{"formula": "Rb3H6TeO6Cl3", "sg": "R-3c, no. 167", "xc": "r²SCAN", "modulus of the chlorine nuclear quadrupole coupling e²Qq/h [MHz]": 4.90, "position of the highest-frequency peak in the chlorine NQR spectrum [MHz]": 2.49, "main component Vzz of the EFG tensor at O [×10²¹ V/m²]": -13.0, "(Vxx − Vyy)/Vzz at the O site": 0.87, "modulus of the oxygen nuclear quadrupole coupling e²Qq/h [MHz]": 8.07, "position of the highest-frequency peak in the oxygen NQR spectrum [MHz]": 2.18}
{"formula": "SrP3", "sg": "C2/m", "case": "holes", "xc": "HSE06 + spin-orbit coupling", "maximum S²σ/τ at room temperature for abs(S) ≥ 100 μV/K [×10¹⁰ W/(m K² s)]": 6.3}
{"formula": "ZrTiRu", "sg": "Cmcm, no. 63", "xc": "r²SCAN", "CIELAB lightness L*": 80, "CIELAB a*": 1, "b*": 1, "metric chroma C*ab": 1}
{"formula": "Ca2CoWO6", "sg": "C2/m, no. 12", "xc": "r2SCAN+U", "mean Co spin magnetic moment including the spin polarization it induces [Bohr magnetons]": 3}
{"formula": "RbFe2Cl8", "sg": "C2/m, no. 12", "xc": "r2SCAN+U+rVV10", "main component Vzz of the EFG tensor at Rb [×10²¹ V/m²]": 2.33, "(Vxx − Vyy)/Vzz at the Rb site": 0.59, "modulus of the rubidium nuclear quadrupole coupling e²Qq/h [MHz]": 7.51, "position of the highest-frequency peak in the rubidium NQR spectrum [MHz]": 3.96, "main component Vzz of the EFG tensor at Fe [×10²¹ V/m²]": 5.17, "(Vxx − Vyy)/Vzz at the Fe site": 0.27}
{"formula": "Pb3EuI8", "sg": "R-3m, no. 166", "xc": "r2SCAN+rVV10 shifted to the HSE06 gap", "ordinary refractive index at 589 nm": 2.29, "refractive index for 589 nm light polarised parallel to the c-axis": 2.22}
{"formula": "Au2CuAl", "sg": "C2/m, no. 12", "xc": "r²SCAN", "average interband dielectric loss factor ε″ over the 800–2500 nm band": 18}
{"formula": "CuPd2O5", "sg": "C2/c, no. 15", "xc": "r2SCAN+U", "absolute difference between majority- and minority-spin VBM energies [eV]": 0.21, "spin splitting between the conduction band edges [eV]": 0.04}